Formula & Space group & System & Method & Result \\
\hline
NiAl$_{2}$ & P-3m1 & - & DFT (PBE) & DOS near E$_{F}$ (about ±0.2 eV) 0.429 states/eV per atom \\
Pb & Fm-3m & - & DFT (PBE) & DOS near E$_{F}$ (about ±0.2 eV) 0.520 states/eV per atom; mean Fermi speed 13.60 10⁵ m/s \\
ZrTe2 & P-3m1 & sheet, 1 layer & PBE+D3(BJ) & DOS near E$_{F}$ (about ±0.2 eV) 0.335 states/eV per atom \\
SrAl$_{4}$(100) slab & I4/mmm & 6.6 Å thick film & DFT (LDA) & DOS near E$_{F}$ (about ±0.2 eV) 0.587 states/eV per atom \\
CuSn$_{4}$AuBi$_{4}$ & C2 & - & DFT (PBEsol) & DOS near E$_{F}$ (about ±0.2 eV) 0.517 states/eV per atom \\
kotulskite (PdTe) & P6$_{3}$/mmc & -3.6% strain along [0001], no Poisson relaxation & DFT (r2SCAN) & DOS near E$_{F}$ (about ±0.2 eV) 0.470 states/eV per atom; mean Fermi speed 6.273 10⁵ m/s; unscreened plasma energy averaged over polarisation directions 6.083 eV; unscreened plasma energy in the basal plane 5.543 eV; bare c-axis plasma frequency ω$_{p}$,c 7.040 eV; directionally averaged resistivity–mean free path product 9.245 10⁻¹⁶ Ω m² \\
fluorite-type PtSn$_{2}$ & Fm-3m & - & DFT (PBEsol) & DOS near E$_{F}$ (about ±0.2 eV) 0.338 states/eV per atom; mean Fermi speed 9.037 10⁵ m/s; unscreened plasma energy averaged over polarisation directions 5.894 eV; directionally averaged resistivity–mean free path product 13.86 10⁻¹⁶ Ω m² \\
HfTiCSi(100) slab & Pmn2$_{1}$ & 6.1 Å thick film & DFT (r2SCAN) & DOS near E$_{F}$ (about ±0.2 eV) 0.790 states/eV per atom \\
Au & Fm-3m & at 1.5 GPa & DFT (PBE) & DOS near E$_{F}$ (about ±0.2 eV) 0.293 states/eV per atom; mean Fermi speed 13.15 10⁵ m/s \\
hcp Hf & P6$_{3}$/mmc & strained +4.5% in shear between [0001] and [11-20] & DFT (PBE) & DOS near E$_{F}$ (about ±0.2 eV) 0.825 states/eV per atom; mean Fermi speed 3.641 10⁵ m/s; unscreened plasma energy averaged over polarisation directions 4.115 eV; directionally averaged resistivity–mean free path product 13.65 10⁻¹⁶ Ω m²; strain energy E$_{s}$ 7.453 meV per atom; shear stress 2.341 GPa \\
C15 HfW$_{2}$ & - & ε_[111] = +0.5%, uniaxial & optB88-vdW & DOS near E$_{F}$ (about ±0.2 eV) 0.434 states/eV per atom \\
WV$_{2}$ & Fd-3m & - & DFT (r2SCAN) & DOS near E$_{F}$ (about ±0.2 eV) 0.502 states/eV per atom; Voigt–Reuss–Hill shear modulus 100.6 GPa; VRH-averaged elastic modulus E 265.9 GPa; elastic stiffness c11 390.8 GPa; elastic stiffness c12 177.0 GPa; elastic stiffness c44 96.63 GPa \\